Simulation summary

Within r²SCAN, In4PAs2Sb (space group Pmm2) is found to have a volume of the conventional unit cell of 234.8 Å³ and a number of formula units Z of 1.